Y4Sb3P (space group Cmmm); r2SCAN+rVV10 (remark: metallic, and in good metals electrons carry most of the heat); K/G: 1.57; speed of sound (longitudinal): 4.83 km s⁻¹; transverse speed of sound: 2.84 km s⁻¹; average sound velocity: 3.15 km s⁻¹; Debye temperature: 309 K; κ_min: 0.64 W/mK
Ba3AuIn (space group Fmmm); r2SCAN (remark: metallic, and in good metals electrons carry most of the heat); K/G: 2.28; speed of sound (longitudinal): 2.52 km s⁻¹; transverse speed of sound: 1.32 km s⁻¹; average sound velocity: 1.48 km s⁻¹; Debye temperature: 131 K; κ_min: 0.25 W/mK
SrMgPdGa (space group R3m); r2SCAN (remark: metallic, and in good metals electrons carry most of the heat); K/G: 2.27; speed of sound (longitudinal): 3.89 km s⁻¹; transverse speed of sound: 2.05 km s⁻¹; average sound velocity: 2.29 km s⁻¹; Debye temperature: 234 K; κ_min: 0.52 W/mK
Pb2V2O7 (space group P21/c); r2SCAN; K/G: 2.35; speed of sound (longitudinal): 3.43 km s⁻¹; transverse speed of sound: 1.79 km s⁻¹; average sound velocity: 2.00 km s⁻¹; Debye temperature: 241 K; κ_min: 0.64 W/mK
La2Ni3AlSi4 (space group P-4m2); r2SCAN (remark: metallic, and in good metals electrons carry most of the heat); K/G: 1.71; speed of sound (longitudinal): 6.09 km s⁻¹; transverse speed of sound: 3.49 km s⁻¹; average sound velocity: 3.87 km s⁻¹; Debye temperature: 451 K; κ_min: 1.1 W/mK
Sc2Au2Zn3 (space group C2/m); r2SCAN (remark: metallic, and in good metals electrons carry most of the heat); K/G: 2.56; speed of sound (longitudinal): 4.22 km s⁻¹; transverse speed of sound: 2.14 km s⁻¹; average sound velocity: 2.40 km s⁻¹; Debye temperature: 275 K; κ_min: 0.70 W/mK
Ga(IO3)3 (space group P63); r2SCAN; K/G: 1.83; speed of sound (longitudinal): 3.54 km s⁻¹; transverse speed of sound: 1.99 km s⁻¹; average sound velocity: 2.21 km s⁻¹; Debye temperature: 269 K; κ_min: 0.70 W/mK
LaZn2In2 (space group I4/mmm); r2SCAN (remark: metallic, and in good metals electrons carry most of the heat); K/G: 1.56; speed of sound (longitudinal): 4.20 km s⁻¹; transverse speed of sound: 2.47 km s⁻¹; average sound velocity: 2.74 km s⁻¹; Debye temperature: 289 K; κ_min: 0.64 W/mK